Zr4CrFe3 (space group P4/mmm) was studied in DFT-PBEsol, where its unit-cell volume equals 124.8 Å³ and its number of formula units Z equals 1.
Within DFT-PBEsol, double perovskite Cs2NaLuCl6 is found to have a unit-cell volume of 1182 Å³, a number of formula units Z of 4 and a volume per atom of 29.56 Å³.
TlHgCl3 (space group Pnma) was studied in optB88-vdW, where its unit-cell volume equals 556.6 Å³ and its number of formula units Z equals 4.
Ba3Ni2P4 (space group C2/m) was studied in DFT-r2SCAN, where its unit-cell volume (18 atoms) equals 431.1 Å³.
Within TM, Li3Sb (space group Immm) is found to have a unit-cell volume of 134.3 Å³ and a number of formula units Z of 2.
Within DFT-r2SCAN, CeNiPt4 (space group P-6m2) is found to have a unit-cell volume (Z = 1) of 105.7 Å³.
Within DFT-r2SCAN, KAlGe (space group P4/nmm) is found to have a unit-cell volume (Z = 2) of 152.4 Å³.
Within DFT-r2SCAN, Ta2W (space group I4/mmm) is found to have a unit-cell volume of 103.4 Å³ and a number of atoms in the cell of 6.
Cs2Al2Se3S (space group Pm) was studied in DFT-PBEsol, where its unit-cell volume equals 289.2 Å³, its number of formula units Z equals 1 and its volume per atom equals 36.15 Å³.
SrCaYBiO6 (space group P-1) was studied in DFT-r2SCAN, where its unit-cell volume (20 atoms) equals 286.8 Å³.
Within r2SCAN+rVV10, MgPd3As (space group Pnma) is found to have a unit-cell volume of 322.4 Å³ and a number of formula units Z of 4.
CrPt2Sn (space group Fm-3m) was studied in MACE-MPA-0 (machine-learned potential) (remark: not the ground state), where its unit-cell volume (16 atoms) equals 274.6 Å³.
Within DFT-r2SCAN, VFeCoIn (space group F-43m) (remark: not the ground state; doubtful) is found to have a unit-cell volume (Z = 4) of 222.1 Å³.
Mg6AgSn (space group P4/mmm) was studied in DFT-r2SCAN, where its unit-cell volume equals 168.5 Å³ and its number of atoms in the cell equals 8.
Within DFT-PBEsol, LaTiTaO6 (space group P-31c) is found to have a unit-cell volume of 240.2 Å³, a number of formula units Z of 2 and a volume per atom of 13.34 Å³.
LaOs2P2 (space group I4/mmm) was studied in DFT-r2SCAN, where its unit-cell volume (Z = 2) equals 180.3 Å³.
Within r2SCAN+D3(BJ), Ca2MgS3 (space group Immm) is found to have a unit-cell volume (Z = 2) of 250.9 Å³.
Within PET-MAD-S 1.6 (machine-learned potential), HfTa4NbC6 (space group P3m1) is found to have a unit-cell volume of 135.9 Å³, a number of atoms in the cell of 12 and a volume per atom of 11.33 Å³.
Within SevenNet-0 (machine-learned potential), stannite-type Cu2HgGeTe4 is found to have a unit-cell volume of 472.8 Å³, a number of atoms in the cell of 16 and a volume per atom of 29.55 Å³.
Within PBE+D4, BiSbSeTe2 (space group C2/m) is found to have a unit-cell volume (20 atoms) of 621.8 Å³.
K2Au2TiSe4 (space group C222) was studied in SevenNet-l3i5+D3(BJ) (machine-learned potential), where its unit-cell volume equals 471.0 Å³ and its number of atoms in the cell equals 18.
NaCl-type sodium bromide was studied in DFT-PBEsol, where its unit-cell volume equals 207.0 Å³, its number of formula units Z equals 4 and its volume per atom equals 25.88 Å³.
alpha-lithium zinc orthophosphate was studied in r2SCAN+rVV10, where its unit-cell volume equals 2628 Å³, its number of atoms in the cell equals 224 and its volume per atom equals 11.73 Å³.
Within DFT-r2SCAN, TlCd(NO2)3 (space group R3) is found to have a unit-cell volume (hexagonal axes) of 459.4 Å³, a number of atoms in the cell of 33 and a volume per atom of 13.92 Å³.